Calculated properties

1. trigonal InGaN2 [P3m1, no. 156]: GFN1-xTB (tight binding) volume of the unit cell 59.91 Å³, number of atoms in the cell 4
2. trigonal Na3Al5O9 [P-3m1, no. 164]: DFT (r2SCAN) volume of the unit cell 174.1 Å³, number of formula units Z 1
3. tetragonal Y2Sc4AlN7 [I4mm, no. 107]: PET-OMAD-S+D3(BJ) (machine-learned potential) volume of the unit cell 323.7 Å³, number of formula units Z 2
4. tetragonal AgCu2Al [P4/mmm, no. 123]: DFT (r2SCAN) volume of the unit cell 54.64 Å³, number of formula units Z 1
5. hcp ruthenium [P63/mmc, no. 194]: DFT (LDA) volume of the unit cell (2 atoms) 26.18 Å³
6. orthorhombic Zr2CN [Imma, no. 74]: DFT (PBE) volume of the unit cell (32 atoms) 403.3 Å³
7. tetragonal K2TaNbO6 [P4/mmm, no. 123]: PET-MAD-S 1.6 (machine-learned potential) volume of the unit cell (10 atoms) 127.9 Å³
8. monoclinic SnSi3Ge4 [Cm, no. 8]: DFT (PBE) volume of the unit cell (16 atoms) 382.5 Å³
9. manganese aluminate spinel: r2SCAN+D4 volume of the unit cell 546.0 Å³, number of atoms in the cell 56
10. HfAu4Cd [C2/m]: MACE-MPA-0 (machine-learned potential) volume of the unit cell 228.1 Å³, number of formula units Z 2
11. monoclinic Mg4In3Ga2 [C2/m, no. 12]: DFT (r2SCAN) volume of the unit cell 385.6 Å³, number of atoms in the cell 18, volume per atom 21.42 Å³
12. hexagonal CaSiTeO6 [P-6c2, no. 188]: r2SCAN+D3(BJ)-ATM volume of the unit cell 212.6 Å³, number of formula units Z 2, volume per atom 11.81 Å³